## Sc6CrTe2 (P-62m)
r2SCAN meta-GGA results
cell volume: 204.0 Å³
number of formula units Z: 1

## MgCd2ZnS3Te (Pm)
PET-MAD-S 1.6 (machine-learned potential) results
cell volume (8 atoms): 203.4 Å³
volume per atom: 25.42 Å³

## inverse perovskite Ba3PbO (Pm-3m)
mBEEF results
cell volume (Z = 1): 166.8 Å³

## Fe2SnGe (No. 183)
r2SCAN meta-GGA results
cell volume: 199.1 Å³
number of atoms in the cell: 12
volume per atom: 16.59 Å³

## CsKMg2As2 (No. 99)
DFT-LDA results
cell volume: 164.6 Å³
number of atoms in the cell: 6

## Ti2Ru4AgAl3 (No. 99)
PET-OMat-S (machine-learned potential) results
cell volume (Z = 1): 146.1 Å³

## Sn4Ge3Pb3 (No. 160)
PET-OMAD-S (machine-learned potential) results
cell volume (hexagonal axes): 986.5 Å³
number of formula units Z: 3

## Ca2LaAg2Al7 (No. 166)
r2SCAN meta-GGA results
cell volume (hexagonal axes, Z = 3): 737.3 Å³
volume per atom: 20.48 Å³

## Cs3RbPd2Te2Se2 (P1)
GGA-PBEsol results
cell volume (10 atoms): 335.0 Å³
volume per atom: 33.50 Å³

## SnO2 (No. 20)
r2SCAN meta-GGA results
cell volume (24 atoms): 546.6 Å³

## Cs2NaTa3O9 (No. 164)
HISS+SOC results
cell volume (15 atoms): 196.5 Å³
volume per atom: 13.10 Å³

## GaClF2 (No. 12)
HSE06+D3 results
cell volume: 259.4 Å³
number of formula units Z: 4

## TiNi6Pb (P4/mmm)
PET-OMat-S (machine-learned potential) results
cell volume (Z = 1): 101.7 Å³

## Li2LaYS4 (No. 119)
r2SCAN meta-GGA results
cell volume: 356.4 Å³
number of formula units Z: 2

## AgAl5 (No. 12)
optPBE-vdW results
cell volume (12 atoms): 203.0 Å³

## Ti6TeS (No. 6)
GGA-PBEsol results
cell volume (24 atoms): 390.5 Å³